DFT results

At the GGA-PBE level, platinum [Fm3̄m] shows a cell volume (4 atoms) of 62.39 Å³. At the vdW-DF2 level, CdHg₂MgS₄ [P4̄m2] shows a cell volume (8 atoms) of 220.7 Å³. According to HSE06+D3(BJ), laitakarite (Bi₄Se₃) has a cell volume (hexagonal axes, Z = 3) of 603.1 Å³ and a volume per atom of 28.72 Å³. At the GGA-PBE level, C₂CrTi [Fd3̄m] shows a cell volume (64 atoms) of 594.0 Å³ and a volume per atom of 9.280 Å³. According to SevenNet-l3i5+D3(BJ) (machine-learned potential), MgO₆Sn₄Zn [Cm] has a cell volume of 424.1 Å³, a number of formula units Z of 2 and a volume per atom of 17.67 Å³. According to r²SCAN, thorium molybdate [P2₁/c] has a cell volume of 744.9 Å³, a number of formula units Z of 4 and a volume per atom of 16.93 Å³. According to r²SCAN, titanium disilicide [I4₁/amd] has a cell volume (Z = 8) of 339.6 Å³. According to r²SCAN, CoPtBe2 [Fm-3m] has a cell volume (16 atoms) of 161.0 Å³ and a volume per atom of 10.06 Å³.